First-principles data

At the DFT (r2SCAN) level, Zr2Ga3Al3 (Pmmm) shows a distance to the convex hull of 61 meV/atom, an E_coh of 4.32 eV per atom, a density of states at the Fermi level of 0.45 per eV per atom, a bare electronic specific heat coefficient γ of 8.48 mJ/(mol K²) and a crystal density of 5.78 g/cm³.
According to r²SCAN+rVV10, quasi-harmonic to first order, at constant pressure, with the electrons' part, if any, Th4Bi3 (I-43d) has a r2SCAN-calculated heat capacity Cp at 300 K of 177.8 J/(mol K).
According to PBEsol+DMFT, cubic BaMoO3 (+1% strain along the [001] axis, no transverse cell relaxation) has an electronic specific heat coefficient of 8.590 mJ/(mol K²).
At the PBEsol+DMFT level, BiNiO3 (R-3c) shows an electronic specific heat coefficient of 12.980 mJ/(mol K²).
At the PBEsol+DMFT level, Hf3Fe (Pm-3n) (remark: not the ground state) shows an electronic specific heat coefficient of 16.148 mJ/(mol K²).
At the a learned potential, quasi-harmonic to first order, at constant pressure, without any electrons' part, on a structure that the potential relaxed and DFT didn't level, MgAu (I41/amd) shows a heat capacity at constant pressure at 300 K by a learned potential of 49.2 J/(mol K). As measured, MgAu (Pm-3m) has a heat capacity of 49.8 J/(mol K) (290 to 373 K, mean over 17-100 C).
At the r²SCAN+rVV10 level, amorphous 62.3ZnO-15Al2O3-18GeO2-4.8In2O3 (mol%) (remark: a learned potential made the glass) shows a phonon entropy S_ph (T = 300 K) of 2.41 k_B per atom and an energy of zero-point motion of 70.8 meV/atom.
At the DFT (r2SCAN) level, Mn2Pd6Cu (Fmmm) shows a distance to the convex hull of 12 meV/atom, an E_coh of 4.22 eV per atom, a density of states at the Fermi level of 0.43 per eV per atom, a bare electronic specific heat coefficient γ of 9.09 mJ/(mol K²) and a crystal density of 10.37 g/cm³.
According to PBEsol+DMFT, CrFe5Pd2 (I4/mmm) has an electronic specific heat coefficient of 120.40 mJ/(mol K²).
According to PBEsol+DMFT, CrMn2Co (P4/mmm) has an electronic specific heat coefficient of 83.92 mJ/(mol K²).
At the DFT (PBEsol) level, Ti2ZrN3 (I4/mmm) shows a minimum optical phonon frequency ω_min at the Γ point (imaginary modes negative) of 188.2 cm^-1, an isotropically averaged linear thermal expansion coefficient (TEC) at 300 K of 6.794 ×10⁻⁶ K⁻¹, a Grüneisen coefficient at a temperature of 300 K of 1.808, a C_p(300 K) of 116.58 J/(mol K) and an absolute entropy at 298.15 K of 104.46 J/(mol K).
According to DFT (r2SCAN), La4GaSn3 (Pmm2) has a distance to the convex hull of 33 meV/atom, an E_coh of 4.42 eV per atom, a density of states at the Fermi level of 0.50 per eV per atom, a bare electronic specific heat coefficient γ of 9.52 mJ/(mol K²), a crystal density of 6.50 g/cm³ and a ΔH_f (incl. SOC) of -0.876 eV per atom.
According to PBEsol+DMFT, a (110)-oriented surface of Y3Co2Zn (P4/mmm) (film 9.4 angstroms in thickness) has an electronic specific heat coefficient of 12.924 mJ/(mol K²).
At the PET-OMAD-S (machine-learned potential) level, MgYPdAu (F-43m) shows a minimum optical phonon frequency ω_min at the Γ point (imaginary modes negative) of 66.06 cm^-1, an isotropically averaged linear thermal expansion coefficient (TEC) at 300 K of 16.82 ×10⁻⁶ K⁻¹, a Grüneisen coefficient at a temperature of 300 K of 2.229, a C_p(300 K) of 99.40 J/(mol K) and an absolute entropy at 298.15 K of 173.08 J/(mol K).
At the DFT (r2SCAN) level, Zr6PdAl (I4/mmm) shows a distance to the convex hull of 88 meV/atom, an E_coh of 5.48 eV per atom, a density of states at the Fermi level of 0.88 per eV per atom, a bare electronic specific heat coefficient γ of 16.56 mJ/(mol K²) and a crystal density of 6.66 g/cm³.
According to r²SCAN+U, CaCoP4O12 (C2/c) has a Cv (T = 50 K) of 45 J/(mol K), a Cv (T = 100 K) of 117 J/(mol K), a Cv (T = 200 K) of 221 J/(mol K), a Cv (T = 298 K) of 284 J/(mol K), a Cv (T = 600 K) of 382 J/(mol K) and a Cv (T = 1000 K) of 421 J/(mol K).
At the PBEsol+DMFT level, HfTiAsB (P63mc) shows an electronic specific heat coefficient of 3.448 mJ/(mol K²).
According to r²SCAN, quasi-harmonic to first order, at constant pressure, with the electrons' part, if any, Fe4Ni3PtSi16 (P4/mmm) has a r2SCAN-calculated heat capacity Cp at 300 K of 526 J/(mol K).
According to DFT (r2SCAN), CuIn2PS2 (I-4m2) has an entropy of lattice vibrations at 50 K of 28.2 J/(mol K), an entropy of lattice vibrations at 100 K of 73.2 J/(mol K), an entropy of lattice vibrations at 200 K of 146.4 J/(mol K), an entropy of lattice vibrations at 298 K of 198.6 J/(mol K), an entropy of lattice vibrations at 600 K of 298.2 J/(mol K) and an entropy of lattice vibrations at 1000 K of 373.8 J/(mol K).
According to DFT (r2SCAN), LaEu2Pt3Pb3 (Amm2) has a distance to the convex hull of 0.0 meV/atom, an E_coh of 4.65 eV per atom, a density of states at the Fermi level of 0.93 per eV per atom, a bare electronic specific heat coefficient γ of 19.80 mJ/(mol K²), a crystal density of 12.4 g/cm³ and a ΔH_f (incl. SOC) of -0.881 eV per atom.
At the DFT (r2SCAN) level, V2WZn (P4/mmm) shows an E_coh of 4.73 eV per atom, a density of states at the Fermi level of 0.25 per eV per atom, a bare electronic specific heat coefficient γ of 2.36 mJ/(mol K²), a crystal density of 10.24 g/cm³ and a ΔH_f (incl. SOC) of -0.024 eV per atom.
According to DFT (r2SCAN), Ba2Pd6P3 (P-62m) has a distance to the convex hull of 80 meV/atom, an E_coh of 4.29 eV per atom, a density of states at the Fermi level of 0.25 per eV per atom, a bare electronic specific heat coefficient γ of 6.5 mJ/(mol K²) and a crystal density of 7.68 g/cm³.
At the r²SCAN, harmonic, at constant volume level, Nb2NiSi2 (Immm) shows a harmonic phonon specific heat C_ph at 298 K using the r2SCAN functional of 107.0 J/(mol K).
According to PBEsol+DMFT, Rh3NiGa2 (P-3m1) has an electronic specific heat coefficient of 26.976 mJ/(mol K²).
At the PBEsol+DMFT level, Ca3Co4Ga2 (C2/m) shows an electronic specific heat coefficient of 78.966 mJ/(mol K²).
According to PBEsol+DMFT, Nb3C2 (R3m) has an electronic specific heat coefficient of 6.895 mJ/(mol K²).
At the DFT (r2SCAN) level, HgZnS2 (I-42d) shows a Cv (T = 50 K) of 34.4 J/(mol K), a Cv (T = 100 K) of 59.2 J/(mol K), a Cv (T = 200 K) of 84.0 J/(mol K), a Cv (T = 298 K) of 92.0 J/(mol K), a Cv (T = 600 K) of 97.6 J/(mol K) and a Cv (T = 1000 K) of 99.2 J/(mol K).
According to DFT (r2SCAN), La4PN2 (Cmcm) has a distance to the convex hull of 58 meV/atom, an E_coh of 5.46 eV per atom, a density of states at the Fermi level of 0.48 per eV per atom, a bare electronic specific heat coefficient γ of 7.98 mJ/(mol K²) and a crystal density of 6.50 g/cm³.
At the PBEsol+DMFT level, Zr2NiSb (Amm2) shows an electronic specific heat coefficient of 9.224 mJ/(mol K²).
At the DFT (r2SCAN) level, Ti54Ni46 metallic glass (remark: a learned potential made the glass; some cells are partly ordered) shows a density of states at the Fermi level of 0.90 per eV per atom and a bare Sommerfeld coefficient of 2.5 ×10⁻⁴ k_B/K per atom.
According to PBEsol+DMFT, a (100)-oriented surface of CrBO4 (I-4) (film 4.6 angstroms in thickness) has an electronic specific heat coefficient of 52.128 mJ/(mol K²).
At the PBEsol+DMFT level, ScIrFeB2 (I-4m2) shows an electronic specific heat coefficient of 25.440 mJ/(mol K²).